Calculated properties

According to r2SCAN, PdNbTaTi in F4̄3m, #216 has an avg. Bader charge (Ti) of 1.22 e, an avg. Bader charge (Ta) of 0.52 e, an avg. Bader charge (Nb) of -0.26 e and an avg. Bader charge (Pd) of -1.48 e. At the r2SCAN level, Al₁₂Fe in Im3̄, #204 shows a magnetization M of 0.00 μB/atom. According to r2SCAN, Ga₄Au₂Hf₃ in C2/m, #12 has an ε2 at 3 eV excluding the intraband (Drude) term of 17 and an ε2 at 5 eV excluding the intraband (Drude) term of 12. According to r²SCAN+rVV10, Ga₃Ag₃SiSe₈ in P4̄, #81 has a convex hull distance ΔE_hull of 3 meV/atom, an energy of cohesion of 3.52 eV per atom and a crystal density of 5.34 g cm⁻³. According to r²SCAN+rVV10, tetraarsenic pentasulfide in P2₁/m, #11 has a conduction-band effective mass of 0.66 mₑ. At the r²SCAN+rVV10 level, zinc aluminum telluride in Fd3̄m, #227 shows a bulk modulus B of 58 GPa. According to r²SCAN+rVV10, a-B₀.₈H₀.₂ (1.748 g/cm3) (remark: a learned potential made the glass; the alloy has partly unmixed; this method failed its lab check; its conductivities tend to be low) has an AF thermal conductivity at 600 K of 1.11 W/mK. According to r²SCAN+SOC, holes in zinc pyrosulfate in P1̄, #2 (remark: The holes are so heavy that they may hop rather than move in bands, which the calculation assumes) has a thermopower at 900 K for a doping level of 1e+18 cm⁻³ of 808 μV/K, a thermopower at 900 K for a doping level of 1e+19 cm⁻³ of 610 μV/K, a thermopower at 900 K for a doping level of 1e+20 cm⁻³ of 412 μV/K and a thermopower at 900 K for a doping level of 1e+21 cm⁻³ of 212 μV/K. According to r2SCAN, Ni₄TiGe in C2/m, #12 has a bulk modulus B of 202 GPa. At the HSE06+SOC level, holes in RhAs3 in Im-3 shows a thermopower at room temperature for a doping level of 1e+18 cm⁻³ of 76 μV/K and a thermopower at room temperature for a doping level of 1e+19 cm⁻³ of 50 μV/K. At the HSE06 level, MgCdSnS3 in P3m1 (+0.5% biaxial strain in the (11-20) plane) (remark: without LO-TO splitting) shows a highest Γ-point phonon frequency of 299 1/cm. According to r2SCAN, Sb-121 Mossbauer data on Au₈GeSb₂ in C2/m, #12 has a Sb Mössbauer isomer shift with respect to InSb of -3.54 mm/s, a quadrupole coupling eQV_zz at the Sb site of -1.40 mm/s, a Sb-site Vzz of 3.20 ×10²¹ V/m² and a ηQ(Sb) of 0.68. According to r²SCAN+rVV10, ThPr₂Cs₂Te₆ in C2/m, #12 has an average volume per atom of 44.7 Å³ per atom. According to r2SCAN, Ga₄Co₈Sc₁₈GeSi in P4/mmm, #123 (remark: the magnetic order is undecided) has a magnetization M of 0.26 μB/atom. At the r²SCAN+rVV10 level, Cd2TeS in R3m (remark: without LO-TO splitting) shows a highest Γ-point phonon frequency of 261 1/cm. According to r2SCAN, orthorhombic BaF2 in Pnma has an electron effective mass along b of 0.63 mₑ, an electron effective mass along c of 0.88 mₑ and an a-axis electron effective mass of 0.90 mₑ.